Simulation summary

r2SCAN+rVV10 gives Bi₂PdHfSe₆ (space group P2₁) a total magnetic moment of 0.00 μB/formula unit.